- Zr3S2Se3Te (Cm): r2SCAN+D3(BJ) unit cell volume 465.8 Å³, number of atoms in the cell 18
- Rb2FeBr4 (P-1): r2SCAN+U unit cell volume 513.9 Å³, number of atoms in the cell 14
- Hf2SnGeSi2N8 (Pm): MACE-MPA-0 (machine-learned potential) unit cell volume 192.5 Å³, number of atoms in the cell 14
- titanium vanadium carbide Ti2VC3 (I4/mmm): DFT-r2SCAN unit cell volume 116.4 Å³, number of atoms in the cell 12